First-principles data

crystal	symmetry	theory	relative contribution of one type of magnetic ion to the states at the poorer band edge (DMFT) [%]
GaV3O8	Cm	r2SCAN+DMFT at 600 K	33